Simulation summary

r²SCAN gives ScAuGe [No. 216] (T = 300 K) a phonon frequency below which 50% of the heat is carried for a grain size of 100 nm of 52 1/cm and a phonon frequency below which 90% of the heat is carried for a grain size of 100 nm of 95 1/cm. r²SCAN gives Y2O3 [R-3c] (at 600 K) a phonon frequency below which 50% of the heat is carried for a grain size of 100 nm of 86 1/cm and a phonon frequency below which 90% of the heat is carried for a grain size of 100 nm of 214 1/cm. r²SCAN+rVV10 predicts that Sr2Ca2Sb2O [No. 139] (T = 600 K) has a phonon frequency below which 50% of the heat is carried for a grain size of 100 nm of 66 1/cm and a phonon frequency below which 90% of the heat is carried for a grain size of 100 nm of 211 1/cm. r²SCAN gives Y2ScInS6 [No. 146] (T = 600 K) a phonon frequency below which 50% of the heat is carried for a grain size of 100 nm of 48 1/cm and a phonon frequency below which 90% of the heat is carried for a grain size of 100 nm of 127 1/cm. r²SCAN+U gives FeF3 [No. 227] (T = 300 K) a phonon frequency below which 50% of the heat is carried for a grain size of 100 nm of 63 1/cm and a phonon frequency below which 90% of the heat is carried for a grain size of 100 nm of 276 1/cm. r²SCAN+rVV10 predicts that Ag2MnAlTe4 [No. 82] (T = 300 K) has a phonon frequency below which 50% of the heat is carried for a grain size of 100 nm of 26 1/cm and a phonon frequency below which 90% of the heat is carried for a grain size of 100 nm of 80 1/cm. r²SCAN+rVV10 gives SnPO3F [No. 14] (T = 300 K) a phonon frequency below which 50% of the heat is carried for a grain size of 100 nm of 49 1/cm and a phonon frequency below which 90% of the heat is carried for a grain size of 100 nm of 251 1/cm. r²SCAN gives Gd2ZrO5 [Cmcm] (at 300 K) a phonon frequency below which 50% of the heat is carried for a grain size of 100 nm of 77 1/cm and a phonon frequency below which 90% of the heat is carried for a grain size of 100 nm of 237 1/cm. r²SCAN+U gives MgMnAsO6 [No. 163] (T = 600 K) a phonon frequency below which 50% of the heat is carried for a grain size of 100 nm of 115 1/cm and a phonon frequency below which 90% of the heat is carried for a grain size of 100 nm of 230 1/cm. r²SCAN predicts that double perovskite Sr2CaTeO6 (T = 300 K) has a phonon frequency below which 50% of the heat is carried for a grain size of 100 nm of 63 1/cm and a phonon frequency below which 90% of the heat is carried for a grain size of 100 nm of 175 1/cm. r²SCAN gives CuBSe2 [Pna21] (at 600 K) a phonon frequency below which 50% of the heat is carried for a grain size of 100 nm of 52 1/cm and a phonon frequency below which 90% of the heat is carried for a grain size of 100 nm of 163 1/cm. r²SCAN+rVV10 gives SnP2Se3S3 [No. 146] (T = 300 K) a phonon frequency below which 50% of the heat is carried for a grain size of 100 nm of 41 1/cm and a phonon frequency below which 90% of the heat is carried for a grain size of 100 nm of 75 1/cm. r²SCAN predicts that PtS [No. 84] (T = 600 K) has a phonon frequency below which 50% of the heat is carried for a grain size of 100 nm of 82 1/cm and a phonon frequency below which 90% of the heat is carried for a grain size of 100 nm of 138 1/cm. r²SCAN predicts that zircon-type ErPO4 (T = 300 K) has a phonon frequency below which 50% of the heat is carried for a grain size of 100 nm of 87 1/cm and a phonon frequency below which 90% of the heat is carried for a grain size of 100 nm of 201 1/cm. r²SCAN+U predicts that SrVMoO6 [No. 1] (T = 300 K) has a phonon frequency below which 50% of the heat is carried for a grain size of 100 nm of 66 1/cm and a phonon frequency below which 90% of the heat is carried for a grain size of 100 nm of 219 1/cm. r²SCAN gives K2NaAlH6 [Fm-3m] (at 300 K) a phonon frequency below which 50% of the heat is carried for a grain size of 100 nm of 86 1/cm and a phonon frequency below which 90% of the heat is carried for a grain size of 100 nm of 241 1/cm.